DFT results

| Formula | Symmetry | Functional | Unit cell volume [Å³] | Number of formula units Z |
|---|---|---|---|---|
| cubic Ag3Bi | Pm-3m | LDA | 75.61 | 1 |